Q: What does DFT (LDA) give for C2 Sc3 Y3 in C2/m (C2/m-ordered, unlike-pair fraction 50%) (remark: doubtful: it includes the strain energy of another functional's geometry)?
A: The energy relative to the C2 ordering is 2.075 meV atom⁻¹.

Q: What does rMS-RPBEl give for As1 P1 Sb2 Si2 Zn2 in P1 (P1-ordered, unlike-pair fraction 67%) (remark: doubtful: it includes the strain energy of another functional's geometry)?
A: The energy relative to the C2 ordering is -25.41 meV atom⁻¹.